Within HSE06+SOC, orthorhombic TaPtS5 (Cmcm) is found to have a Seebeck coefficient at zero doping and 300 K with 1/τ(E) ∝ DOS(E) of -31 uV/K, a Seebeck coefficient at zero doping and 600 K with 1/τ(E) ∝ DOS(E) of -46 uV/K and a Seebeck coefficient at zero doping and 900 K with 1/τ(E) ∝ DOS(E) of -48 uV/K.
Ca2Zn2P3 (C2/m) was studied in r²SCAN+SOC (remark: The undoped crystal's own electrons and holes change the coefficient by 10 μV/K or more up to 10¹⁸ per cm³ at 600 K and up to 10¹⁹ at 900 K, and the second set's often at heavier doping and lower temperature too. Those values hang on the gap, and on giving electrons and holes the same relaxation time. r2SCAN usually makes a gap too narrow. HSE06 gives these bands a gap of 0.98 eV), where its Seebeck coefficient at zero doping and 300 K with 1/τ(E) ∝ DOS(E) equals 199 uV/K, its Seebeck coefficient at zero doping and 600 K with 1/τ(E) ∝ DOS(E) equals 110 uV/K and its Seebeck coefficient at zero doping and 900 K with 1/τ(E) ∝ DOS(E) equals 92 uV/K.
orthorhombic MgTa2S4 (Imm2) was studied in HSE06+SOC, where its Seebeck coefficient at zero doping and 300 K with 1/τ(E) ∝ DOS(E) equals 251 uV/K, its Seebeck coefficient at zero doping and 600 K with 1/τ(E) ∝ DOS(E) equals 219 uV/K and its Seebeck coefficient at zero doping and 900 K with 1/τ(E) ∝ DOS(E) equals 180 uV/K.
beta-calcium digermanide was studied in HSE06+SOC, where its Seebeck coefficient at zero doping and 300 K with 1/τ(E) ∝ DOS(E) equals 38 uV/K, its Seebeck coefficient at zero doping and 600 K with 1/τ(E) ∝ DOS(E) equals 70 uV/K and its Seebeck coefficient at zero doping and 900 K with 1/τ(E) ∝ DOS(E) equals 69 uV/K.
Within r²SCAN+SOC, ZrAs2 (Pnma) (remark: The undoped crystal's own electrons and holes change the coefficient by 10 μV/K or more up to 10²⁰ per cm³ at 300 K, up to 10²¹ at 600 K and up to 10²¹ at 900 K, and the second set's often at heavier doping and lower temperature too. Those values, of which some even have their sign reversed, hang on the overlap, and on giving electrons and holes the same relaxation time. r2SCAN can close a real gap. HSE06 gives these bands no gap) is found to have a Seebeck coefficient at zero doping and 300 K with 1/τ(E) ∝ DOS(E) of 6 uV/K, a Seebeck coefficient at zero doping and 600 K with 1/τ(E) ∝ DOS(E) of 12 uV/K and a Seebeck coefficient at zero doping and 900 K with 1/τ(E) ∝ DOS(E) of 17 uV/K.
cubic TiFeRhAl (F-43m) was studied in r²SCAN+SOC (remark: The undoped crystal's own electrons and holes change the coefficient by 10 μV/K or more up to 10¹⁹ per cm³ at 600 K and up to 10²⁰ at 900 K, and the second set's often at heavier doping and lower temperature too. Those values hang on the gap, and on giving electrons and holes the same relaxation time. HSE06 gives these bands a gap of 1.28 eV), where its Seebeck coefficient at zero doping and 300 K with 1/τ(E) ∝ DOS(E) equals 585 uV/K, its Seebeck coefficient at zero doping and 600 K with 1/τ(E) ∝ DOS(E) equals 309 uV/K and its Seebeck coefficient at zero doping and 900 K with 1/τ(E) ∝ DOS(E) equals 216 uV/K.
Within r²SCAN+SOC, monoclinic Ca2AgTaO6 (P2_1/m) (remark: The undoped crystal's own electrons and holes change the coefficient by 10 μV/K or more up to 10¹⁸ per cm³ at 600 K and up to 10¹⁹ at 900 K, and the second set's often at heavier doping and lower temperature too. Those values, of which some even have their sign reversed, hang on the gap, and on giving electrons and holes the same relaxation time. r2SCAN usually makes a gap too narrow. HSE06 gives these bands a gap of 1.67 eV) is found to have a Seebeck coefficient at zero doping and 600 K with 1/τ(E) ∝ DOS(E) of -501 uV/K and a Seebeck coefficient at zero doping and 900 K with 1/τ(E) ∝ DOS(E) of -395 uV/K.
CaCu2Ge2 (I4/mmm) was studied in r²SCAN+SOC (remark: The undoped crystal's own electrons and holes change the coefficient by 10 μV/K or more up to 10²¹ per cm³ at 300 K, up to 10²¹ at 600 K and up to 10²¹ at 900 K, and the second set's often at heavier doping and lower temperature too. Those values hang on the overlap, and on giving electrons and holes the same relaxation time. r2SCAN can close a real gap), where its Seebeck coefficient at zero doping and 300 K with 1/τ(E) ∝ DOS(E) equals -2 uV/K, its Seebeck coefficient at zero doping and 600 K with 1/τ(E) ∝ DOS(E) equals -3 uV/K and its Seebeck coefficient at zero doping and 900 K with 1/τ(E) ∝ DOS(E) equals -6 uV/K.
rhombohedral bismuth telluride was studied in r²SCAN+SOC (remark: The undoped crystal's own electrons and holes change the coefficient by 10 μV/K or more up to 10¹⁹ per cm³ at 300 K, up to 10²⁰ at 600 K and up to 10²⁰ at 900 K, and the second set's often at heavier doping and lower temperature too. Those values hang on the gap, and on giving electrons and holes the same relaxation time. r2SCAN usually makes a gap too narrow. HSE06 gives these bands a gap of 0.09 eV), where its Seebeck coefficient at zero doping and 300 K with 1/τ(E) ∝ DOS(E) equals -51 uV/K, its Seebeck coefficient at zero doping and 600 K with 1/τ(E) ∝ DOS(E) equals -89 uV/K and its Seebeck coefficient at zero doping and 900 K with 1/τ(E) ∝ DOS(E) equals -90 uV/K.
Within r²SCAN+SOC, SnNb3S6 (P6322) (remark: The undoped crystal's own electrons and holes change the coefficient by 10 μV/K or more up to 10²¹ per cm³ at 300 K, up to 10²¹ at 600 K and up to 10²¹ at 900 K, and the second set's often at heavier doping and lower temperature too. Those values hang on the overlap, and on giving electrons and holes the same relaxation time. r2SCAN can close a real gap. HSE06 gives these bands no gap) is found to have a Seebeck coefficient at zero doping and 300 K with 1/τ(E) ∝ DOS(E) of 3 uV/K, a Seebeck coefficient at zero doping and 600 K with 1/τ(E) ∝ DOS(E) of 3 uV/K and a Seebeck coefficient at zero doping and 900 K with 1/τ(E) ∝ DOS(E) of -3 uV/K.
Within HSE06+SOC, monoclinic Cu2CdGeTe2S2 (C2) is found to have a Seebeck coefficient at zero doping and 600 K with 1/τ(E) ∝ DOS(E) of -792 uV/K and a Seebeck coefficient at zero doping and 900 K with 1/τ(E) ∝ DOS(E) of -529 uV/K.
Within r²SCAN+SOC, orthorhombic ordered Mg0.5Hg0.5Se (Pmn2_1) (remark: The undoped crystal's own electrons and holes change the coefficient by 10 μV/K or more up to 10¹⁸ per cm³ at 900 K, and the second set's often at heavier doping and lower temperature too. Those values hang on the gap, and on giving electrons and holes the same relaxation time. r2SCAN usually makes a gap too narrow. HSE06 gives these bands a gap of 1.28 eV) is found to have a Seebeck coefficient at zero doping and 600 K with 1/τ(E) ∝ DOS(E) of -706 uV/K and a Seebeck coefficient at zero doping and 900 K with 1/τ(E) ∝ DOS(E) of -472 uV/K.
PbTiO4 (I41md) was studied in r²SCAN+SOC, where its Seebeck coefficient at zero doping and 900 K with 1/τ(E) ∝ DOS(E) equals -806 uV/K.
monoclinic lithium monophosphide (P2_1/c) was studied in HSE06+SOC, where its Seebeck coefficient at zero doping and 900 K with 1/τ(E) ∝ DOS(E) equals -277 uV/K.
orthorhombic CuAlTeSe (I2_12_12_1) was studied in r²SCAN+SOC (remark: The undoped crystal's own electrons and holes change the coefficient by 10 μV/K or more up to 10¹⁸ per cm³ at 900 K, and the second set's often at heavier doping and lower temperature too. Those values hang on the gap, and on giving electrons and holes the same relaxation time. r2SCAN usually makes a gap too narrow. HSE06 gives these bands a gap of 1.70 eV), where its Seebeck coefficient at zero doping and 600 K with 1/τ(E) ∝ DOS(E) equals -930 uV/K and its Seebeck coefficient at zero doping and 900 K with 1/τ(E) ∝ DOS(E) equals -618 uV/K.
Within HSE06+SOC, Ca2AuN (Cmcm) is found to have a Seebeck coefficient at zero doping and 600 K with 1/τ(E) ∝ DOS(E) of -20 uV/K and a Seebeck coefficient at zero doping and 900 K with 1/τ(E) ∝ DOS(E) of -15 uV/K.
tetragonal strontium trisulfide (P-42_1m) was studied in r²SCAN+SOC, where its Seebeck coefficient at zero doping and 900 K with 1/τ(E) ∝ DOS(E) equals -901 uV/K.
Within HSE06+SOC, trigonal SrAl2H2 (P-3m1) is found to have a Seebeck coefficient at zero doping and 300 K with 1/τ(E) ∝ DOS(E) of 11 uV/K, a Seebeck coefficient at zero doping and 600 K with 1/τ(E) ∝ DOS(E) of 21 uV/K and a Seebeck coefficient at zero doping and 900 K with 1/τ(E) ∝ DOS(E) of 17 uV/K.
Within r²SCAN+SOC, rhombohedral Zn3InGaO6 (R3m) is found to have a Seebeck coefficient at zero doping and 900 K with 1/τ(E) ∝ DOS(E) of -849 uV/K.
tetragonal Hf3Pt4Bi2Sb2 (I-42m) was studied in HSE06+SOC, where its Seebeck coefficient at zero doping and 600 K with 1/τ(E) ∝ DOS(E) equals -569 uV/K and its Seebeck coefficient at zero doping and 900 K with 1/τ(E) ∝ DOS(E) equals -392 uV/K.
Within r²SCAN+SOC, tetragonal MgSnP2 (I-42d) is found to have a Seebeck coefficient at zero doping and 900 K with 1/τ(E) ∝ DOS(E) of -910 uV/K.
marcasite-type iron diphosphide was studied in r²SCAN+SOC (remark: The undoped crystal's own electrons and holes change the coefficient by 10 μV/K or more up to 10¹⁹ per cm³ at 600 K and up to 10²⁰ at 900 K, and the second set's often at heavier doping and lower temperature too. Those values, of which some even have their sign reversed, hang on the gap, and on giving electrons and holes the same relaxation time. r2SCAN usually makes a gap too narrow. HSE06 gives these bands a gap of 1.54 eV), where its Seebeck coefficient at zero doping and 600 K with 1/τ(E) ∝ DOS(E) equals -523 uV/K and its Seebeck coefficient at zero doping and 900 K with 1/τ(E) ∝ DOS(E) equals -371 uV/K.
rhombohedral Zn2In2S5 (R3m) was studied in HSE06+SOC, where its Seebeck coefficient at zero doping and 600 K with 1/τ(E) ∝ DOS(E) equals -705 uV/K and its Seebeck coefficient at zero doping and 900 K with 1/τ(E) ∝ DOS(E) equals -469 uV/K.
CrB-type tantalum monoboride was studied in HSE06+SOC, where its Seebeck coefficient at zero doping and 300 K with 1/τ(E) ∝ DOS(E) equals -3 uV/K, its Seebeck coefficient at zero doping and 600 K with 1/τ(E) ∝ DOS(E) equals 0 uV/K and its Seebeck coefficient at zero doping and 900 K with 1/τ(E) ∝ DOS(E) equals 0 uV/K.
Within HSE06+SOC, AgCuCdGeSe4 (I-4) is found to have a Seebeck coefficient at zero doping and 600 K with 1/τ(E) ∝ DOS(E) of -635 uV/K and a Seebeck coefficient at zero doping and 900 K with 1/τ(E) ∝ DOS(E) of -413 uV/K.
orthorhombic ordered ZnSn0.5Si0.5N2 (Pmn2_1) was studied in r²SCAN+SOC, where its Seebeck coefficient at zero doping and 900 K with 1/τ(E) ∝ DOS(E) equals -877 uV/K.
tetragonal Cu2MgSnTe4 (I-42m) was studied in HSE06+SOC, where its Seebeck coefficient at zero doping and 600 K with 1/τ(E) ∝ DOS(E) equals -291 uV/K and its Seebeck coefficient at zero doping and 900 K with 1/τ(E) ∝ DOS(E) equals -141 uV/K.
ZrCu2P2 (P-3m1) was studied in r²SCAN+SOC (remark: The undoped crystal's own electrons and holes change the coefficient by 10 μV/K or more up to 10²¹ per cm³ at 300 K, up to 10²¹ at 600 K and up to 10²¹ at 900 K, and the second set's often at heavier doping and lower temperature too. Those values, of which some even have their sign reversed, hang on the overlap, and on giving electrons and holes the same relaxation time. r2SCAN can close a real gap. HSE06 gives these bands no gap), where its Seebeck coefficient at zero doping and 300 K with 1/τ(E) ∝ DOS(E) equals 2 uV/K, its Seebeck coefficient at zero doping and 600 K with 1/τ(E) ∝ DOS(E) equals 7 uV/K and its Seebeck coefficient at zero doping and 900 K with 1/τ(E) ∝ DOS(E) equals 12 uV/K.
Within r²SCAN+SOC, tetragonal Cu2InBS4 (I-4) is found to have a Seebeck coefficient at zero doping and 900 K with 1/τ(E) ∝ DOS(E) of -789 uV/K.
Within HSE06+SOC, AgCd2InSe4 (I-42m) is found to have a Seebeck coefficient at zero doping and 600 K with 1/τ(E) ∝ DOS(E) of -950 uV/K and a Seebeck coefficient at zero doping and 900 K with 1/τ(E) ∝ DOS(E) of -628 uV/K.
Within r²SCAN+SOC, orthorhombic lanthanum tritelluride (Cmcm) (remark: The undoped crystal's own electrons and holes change the coefficient by 10 μV/K or more up to 10²¹ per cm³ at 300 K, up to 10²¹ at 600 K and up to 10²¹ at 900 K, and the second set's often at heavier doping and lower temperature too. Those values, of which some even have their sign reversed, hang on the overlap, and on giving electrons and holes the same relaxation time. r2SCAN can close a real gap. HSE06 gives these bands no gap) is found to have a Seebeck coefficient at zero doping and 600 K with 1/τ(E) ∝ DOS(E) of -13 uV/K and a Seebeck coefficient at zero doping and 900 K with 1/τ(E) ∝ DOS(E) of -22 uV/K.
Within HSE06+SOC, tetragonal CaSn4Te5 (I4/mmm) is found to have a Seebeck coefficient at zero doping and 300 K with 1/τ(E) ∝ DOS(E) of 301 uV/K, a Seebeck coefficient at zero doping and 600 K with 1/τ(E) ∝ DOS(E) of 187 uV/K and a Seebeck coefficient at zero doping and 900 K with 1/τ(E) ∝ DOS(E) of 135 uV/K.